Computed values

TaAs (Fm-3m)
functional: optB88-vdW
conventional cell volume: 147.6 Å³
number of formula units Z: 4